r2SCAN+rVV10 run on Na3CrV2Te6 in #12 finished: unit cell volume (24 atoms) = 619.4 Å³